r²SCAN+rVV10 run on Ag3TaS4 (Pmn21) finished: cell volume V (16 atoms) = 367.0 Å³
DFT (PBEsol) run on FeB-type HfSi (Pnma, no. 62) finished: cell volume V = 134.3 Å³, number of atoms in the cell = 8
r2SCAN meta-GGA run on bct Sn (I4/mmm) (remark: doubtful: it relaxed to a cell whose proportions differ from the given one's by over 8%) finished: cell volume V = 54.38 Å³, number of atoms in the cell = 2
PET-OMAD-S (machine-learned potential) run on CdZn4S5 (R3m) finished: cell volume V (hexagonal axes) = 607.9 Å³, number of atoms in the cell = 30
DFT (PBEsol) run on fluorite TiO2 finished: cell volume V = 109.4 Å³, number of atoms in the cell = 12
PW91 run on TaN (P-62m, no. 189) finished: cell volume V = 69.09 Å³, number of atoms in the cell = 6
r2SCAN meta-GGA run on corundum-type Mg4Ta2O9 finished: cell volume V (Z = 2) = 323.1 Å³
r²SCAN+rVV10 run on MgB12 (Fm-3m, no. 225) finished: cell volume V = 407.7 Å³, number of formula units Z = 4
rev-vdW-DF2 run on TaMoS2Se2 (P3m1) finished: cell volume V = 119.6 Å³, number of atoms in the cell = 6
r2SCAN meta-GGA run on Ti4WC4N (R-3m, no. 166) finished: cell volume V (hexagonal axes) = 300.9 Å³, number of atoms in the cell = 30, volume per atom = 10.03 Å³
r²SCAN+U run on ZnCoMn2O4 (I-42m) finished: cell volume V = 200.5 Å³, number of atoms in the cell = 16, volume per atom = 12.53 Å³
DFT-LDA run on MgAg2GeSe4 (I-4, no. 82) finished: cell volume V = 391.2 Å³, number of atoms in the cell = 16
PBE+U run on RbBaMnO3 (Cmce) finished: cell volume V (48 atoms) = 922.1 Å³
HSE06 hybrid DFT run on Rh7Tl (Fm-3m, no. 225) finished: cell volume V (Z = 4) = 459.9 Å³
r2SCAN meta-GGA run on Y2Ir4CuGe3 (P-4m2, no. 115) finished: cell volume V = 174.4 Å³, number of atoms in the cell = 10
r²SCAN+rVV10 run on C12H8Br2N2O2 (P2_1/c, no. 14) finished: cell volume V (52 atoms) = 587.6 Å³
r²SCAN+rVV10 run on K2LiAsBr6 (R-3) finished: cell volume V (hexagonal axes) = 869.7 Å³, number of atoms in the cell = 30
DFT (PBEsol) run on Sn2CSi5 (Cmm2) finished: cell volume V (16 atoms) = 323.4 Å³
SevenNet-l3i5 (machine-learned potential) run on cubic SnTiO3 (Pm-3m) finished: cell volume V = 61.67 Å³, number of atoms in the cell = 5
r2SCAN meta-GGA run on WO3 (P212121) finished: cell volume V (Z = 4) = 216.3 Å³
DFT (PBEsol) run on Ca5Ga2P4 (Cmce, no. 64) finished: cell volume V = 1153 Å³, number of atoms in the cell = 44
PET-OMat-S (machine-learned potential) run on CoPd2In2 (P3m1) finished: cell volume V (5 atoms) = 91.57 Å³, volume per atom = 18.31 Å³
optB88-vdW run on TaNb2RuN4 (Pmm2) finished: cell volume V = 87.15 Å³, number of formula units Z = 1
HSE06 hybrid DFT run on TiNbSnC (P6_3mc, no. 186) finished: cell volume V (8 atoms) = 120.4 Å³, volume per atom = 15.04 Å³
WC run on galena (PbS) (Fm-3m, no. 225) finished: cell volume V (Z = 4) = 206.0 Å³
r2SCAN meta-GGA run on In4Al2P3Sb3 (Cm) finished: cell volume V = 674.0 Å³, number of atoms in the cell = 24
DFT (PBE) run on GeV7C7Sn (P3m1, no. 156) finished: cell volume V (16 atoms) = 203.5 Å³
r2SCAN meta-GGA run on Cs2AgCuO2 (C2/m, no. 12) finished: cell volume V = 335.8 Å³, number of atoms in the cell = 12
DFT-LDA run on MgZn2WAs4 (I-42m, no. 121) finished: cell volume V = 366.1 Å³, number of formula units Z = 2
DFT (PBEsol) run on zinc-blende FeN finished: cell volume V (8 atoms) = 72.78 Å³
r²SCAN+rVV10 run on NaCaLaCl6 (P-31c, no. 163) finished: cell volume V = 514.6 Å³, number of formula units Z = 2
GFN1-xTB (tight binding) run on Ga6Al2SbAs7 (P3m1, no. 156) finished: cell volume V = 384.1 Å³, number of atoms in the cell = 16, volume per atom = 24.01 Å³